Calculated properties

Y2ZnIn3 [Fmmm] was studied in r²SCAN, where its CIE L* equals 79, its a* equals -2, its CIE b* equals 1 and its chroma (C*_ab) equals 2. zircon-type ScVO4 [I41/amd] was studied in r²SCAN, where its Fröhlich α (electrons) equals 2.33, its electron polaron binding energy E_p equals 175 meV, its electron-polaron mass m_pol equals 1.8 m₀, its dimensionless Fröhlich hole–phonon coupling constant equals 4.37, its stabilisation energy of the hole polaron equals 335 meV and its effective mass of the hole polaron equals 12 m₀. Within r2SCAN+rVV10, a random solid solution of Cd0.625Zn0.375GeAs2 [I-42d] is found to have an alloy formation energy relative to the end members of 7.6 meV per atom, an interaction parameter Ω of 0.130 eV per shared site, a D_calc of 5.51 g/cm^3 and a deviation from Vegard's law, (V − V_Vegard)/V_Vegard of 0.0 %. Hf2TaSi2 [P4/mbm] was studied in r²SCAN, where its density of states at the Fermi level equals 0.31 per eV per atom. Within MACE-MPA-0 (machine-learned potential), TiSiO4 [I-4m2] is found to have a bulk modulus of 207 GPa. Within r2SCAN+rVV10, C2/m TaSb2(001) on Fm-3m NiSi2(110) is found to have a W_sep of 2.79 J m-2, a shortest interatomic distance across the interface of 2.56 Å and a contact potential difference Φ(TaSb2) − Φ(NiSi2) of -0.91 eV. Within PBEsol+SOC, HfV4W [F-43m] (on the lattice of TiV4W) is found to have a mean density of states in a window of roughly ±0.2 eV centred on E_F of 1.268 states/eV per atom. Within r2SCAN+U, CuNi2CrO6 [I41/amd] is found to have a D_calc of 5.30 g/cm^3 and an E_hull (compound itself excluded from the hull) of 111 meV per atom.